compound  symmetry  system  theory  result
cinnabar-type mercuric oxide  -  (10-10) slab, O-terminated, with Hg beneath, from the bulk band edges  r2SCAN+rVV10  surface electron affinity χ 5.04 eV
praseodymium gadolinium aluminum oxide (Pr3GdAl4O12)  R32  -  r²SCAN  total magnetic moment without the Pr 4f contribution 7 μB per formula unit; μ0M excluding Pr 4f moments 0.38 T
Nb2Fe3Ir  R-3m  -  r²SCAN  Nb 4d partial density of states at the Fermi level per eV per Nb atom 1.26; Fe 3d partial density of states at the Fermi level per eV per Fe atom 0.71; Ir 5d partial density of states at the Fermi level per eV per Ir atom 0.61
Sc3Pt4Zn4 intermetallic  Immm  -  r²SCAN  principal EFG component Vzz at the Zn site -3.90 ×10²¹ V/m²; η of the EFG at Zn 0.39; Zn quadrupolar coupling constant CQ (absolute value) 11.5 MHz; highest Zn NQR frequency 3.36 MHz